First-principles data

compound; space group; system; functional; remark; result
SrTiO3 (strontium titanium oxide); -; migration of the H interstitial, tetragonal, q = +1; RPA+ on r2SCAN's orbitals; this method missed its lab check; migration energy Em for 3D transport 0.44 eV
C (carbon); -; migration of the Mg interstitial, diamond-cubic, q = +2; r²SCAN; -; migration energy Em for 3D transport 2.02 eV
CaF2; Fm-3m; Cd migration by the vacancy mechanism, fluorite-type, on Ca's site, paired with a vacancy of Ca, charge -2; HSE06; -; "migration barrier for 3D percolation 2.05 eV; highest solute-jump saddle-point energy Esp 1.77 eV"
Si3N4 (trisilicon tetranitride); -; migration of the Fe interstitial, β-phase, q = 0, unpaired electrons: 2; r²SCAN; this method missed its lab check; migration barrier along [0 0 1] 0.37 eV
AlN (aluminium nitride); -; migration of the Pt interstitial, wurtzite, q = 0; CCSD(T) embedded in RPA+; "r2SCAN's value in the smaller cell, where this and the later corrections are taken, differs from the larger cell's by 0.23 eV; this method missed its lab check"; migration energy within the (0 0 1) plane 1.35 eV
InGaZnO4 (indium gallium zinc oxide); -; migration of the Li interstitial, ordered crystalline, q = +1; CCSD(T) embedded in RPA+; this method missed its lab check; migration barrier along [0 1 0] 0.34 eV
HfO2; Pca21; Co migration by the interstitial mechanism, polar orthorhombic, charge +3; r²SCAN; "At the highest saddle the closed shell isn't the lowest electronic state; If the spin changes on the way, to 4 unpaired electrons, the barrier in r2SCAN could be as low as 2.86 eV; If the spin changes on the way, to 4 unpaired electrons, the barrier in HSE06 could be as low as 2.84 eV; If the spin changes on the way, to 2 unpaired electrons, the barrier in r2SCAN in the smaller cell could be as low as 3.11 eV"; "migration barrier along [0 0 1] 3.52 eV; upper bound on the migration barrier in the (0 1 0) plane 4.05 eV; upper bound for the barrier height of long-range 3-D migration 4.51 eV"
SnO2; P42/mnm; V migration by the interstitial mechanism, rutile, charge +3, unpaired electrons: 2; HSE06; -; migration barrier along [0 0 1] 0.79 eV
ZnS (zinc(II) sulfide); -; migration of the B interstitial, zinc-blende, q = -1; CCSD(T) embedded in RPA+; this method missed its lab check; migration energy Em for 3D transport 0.70 eV
NiSi2 (nickel disilicide); Fm-3m; migration of the Ge_Si–v_Si pair, fluorite-type; r²SCAN; -; "migration barrier for 3D percolation 1.42 eV; highest solute-jump saddle-point energy Esp 1.01 eV"
GeO2 (germanium oxide); P42/mnm; migration of the C_O–v_O pair, rutile, q = 0, unpaired electrons: 2; r²SCAN; In HSE06 the form with 0 unpaired electrons is 0.08 eV lower, and its own barrier is 2.84 eV; "migration barrier for 3D percolation 2.81 eV; highest solute-jump saddle-point energy Esp 2.58 eV"
ZnO (zinc monoxide); P63mc; migration of the He interstitial, wurtzite, q = 0; HSE06; -; migration barrier along [0 0 1] 0.93 eV